{"formula": "Sn2CuNi9", "sg": "#123", "xc": "DFT (r2SCAN)", "conventional cell volume [Å³]": 143.5, "number of formula units Z": 1, "volume per atom [Å³]": 11.96}
{"formula": "ZnCdTl2F6", "sg": "#225", "xc": "optB88-vdW", "cell volume [Å³]": 639.9, "number of formula units Z": 4, "volume per atom [Å³]": 16.00}
{"formula": "Ba2Fr2SbAs", "sg": "#51", "xc": "DFT (r2SCAN)", "cell volume (12 atoms) [Å³]": 606.1}
{"formula": "Zr2AsPTeSe", "sg": "#8", "xc": "hybrid DFT (HSE06)", "unit cell volume (Z = 2) [Å³]": 249.3}
{"formula": "Zn2Si", "sg": "#225", "xc": "DFT (LDA)", "unit cell volume (12 atoms) [Å³]": 189.8}
{"formula": "Mg2Ag14Te9", "sg": "#2", "xc": "r²SCAN+rVV10", "volume of the conventional unit cell (Z = 1) [Å³]": 634.8, "volume per atom [Å³]": 25.39}
{"formula": "ordered Ga0.5In1.5O3", "sg": "#146", "xc": "vdW-DF-cx", "conventional cell volume (hexagonal axes, 30 atoms) [Å³]": 367.9, "volume per atom [Å³]": 12.26}
{"formula": "La2MgSiS6", "sg": "#148", "xc": "SevenNet-0 (machine-learned potential)", "unit cell volume (hexagonal axes) [Å³]": 637.8, "number of atoms in the cell": 30}
{"formula": "ZnMg2Sb2", "sg": "#156", "xc": "DFT (PBEsol)", "unit cell volume [Å³]": 121.5, "number of atoms in the cell": 5, "volume per atom [Å³]": 24.31}
{"formula": "GeSi3", "sg": "#31", "xc": "DFT (r2SCAN)", "conventional cell volume [Å³]": 165.5, "number of formula units Z": 2}
{"formula": "anti-CdI2-type Ti2O", "sg": "#164", "xc": "DFT (PBEsol)", "unit cell volume [Å³]": 35.72, "number of formula units Z": 1}
{"formula": "TlSe-type InTlTe2", "xc": "r²SCANh", "volume of the unit cell [Å³]": 544.2, "number of atoms in the cell": 16}
{"formula": "CoFe2Si", "sg": "#119", "xc": "DFT (PBEsol)", "conventional cell volume [Å³]": 84.70, "number of atoms in the cell": 8}
{"formula": "LiSi2N3", "sg": "#36", "xc": "DFT (LDA)", "unit-cell volume [Å³]": 228.6, "number of atoms in the cell": 24}
{"formula": "Eu2SbI", "sg": "#166", "xc": "DFT (r2SCAN)", "conventional cell volume (hexagonal axes, 12 atoms) [Å³]": 449.0}
{"formula": "Ta4RhFe3", "sg": "P4/mmm", "xc": "DFT (r2SCAN)", "volume of the unit cell [Å³]": 118.9, "number of atoms in the cell": 8}
{"formula": "AlZnNa", "sg": "#74", "xc": "DFT (r2SCAN)", "unit cell volume [Å³]": 229.4, "number of formula units Z": 4}
{"formula": "VRhBa2O6", "sg": "#225", "xc": "DFT (LDA)", "cell volume V [Å³]": 476.3, "number of formula units Z": 4, "volume per atom [Å³]": 11.91}
{"formula": "Cs2C13As3", "sg": "#147", "xc": "r²SCAN+rVV10", "unit cell volume (36 atoms) [Å³]": 792.7}
{"formula": "S", "sg": "#221", "xc": "DFT (PBEsol)", "cell volume [Å³]": 16.34, "number of atoms in the cell": 1, "volume per atom [Å³]": 16.34}
{"formula": "ReCaB3", "sg": "#11", "xc": "DFT (r2SCAN)", "cell volume [Å³]": 110.4, "number of formula units Z": 2, "volume per atom [Å³]": 11.04}
{"formula": "CrCu2Cs2Te4", "sg": "#12", "xc": "hybrid DFT (HSE06)", "volume of the unit cell (Z = 2) [Å³]": 550.9}
{"formula": "GaCsSe2", "sg": "#15", "xc": "DFT (r2SCAN)", "volume of the conventional unit cell [Å³]": 559.8, "number of formula units Z": 4, "volume per atom [Å³]": 34.99}
{"formula": "MoHfN2", "sg": "#187", "xc": "DFT (LDA)", "unit cell volume (4 atoms) [Å³]": 41.35}
{"formula": "Ag2ZnGeS4", "sg": "I-42m", "xc": "hybrid DFT (HSE06)", "unit cell volume [Å³]": 348.2, "number of formula units Z": 2}
{"formula": "NiSi2", "sg": "Fm-3m", "xc": "DFT (LDA)", "cell volume (Z = 4) [Å³]": 152.1, "volume per atom [Å³]": 12.68}
{"formula": "Co2Mo4NbTi5", "sg": "#139", "xc": "r²SCAN+rVV10", "cell volume V (24 atoms) [Å³]": 359.8}
{"formula": "RhFeBaP2", "sg": "#119", "xc": "optPBE-vdW", "cell volume (Z = 2) [Å³]": 192.7, "volume per atom [Å³]": 19.27}
{"formula": "MoSi5C6", "sg": "#156", "xc": "r²SCAN+SOC", "unit cell volume (Z = 1) [Å³]": 129.1}
{"formula": "ZrScSb2", "sg": "#51", "xc": "r²SCAN+rVV10", "cell volume V [Å³]": 203.8, "number of formula units Z": 2}
{"formula": "ordered Ge0.2Si0.8C", "sg": "#160", "xc": "PET-OMAD-S+D3(BJ) (machine-learned potential)", "volume of the conventional unit cell (hexagonal axes) [Å³]": 313.9, "number of atoms in the cell": 30}
{"formula": "Sn2In", "sg": "#58", "xc": "PET-MAD-S 1.6 (machine-learned potential)", "volume of the conventional unit cell [Å³]": 180.7, "number of atoms in the cell": 6}